Computed values

Calculations on amorphous tungsten-titanium-zinc (57 at.% W, 35 at.% Ti and 8 at.% Zn) with r2SCAN (remark: a learned potential made the glass; some cells are partly ordered; not converged) yield a 300 K thermopower of 2.5 uV/K.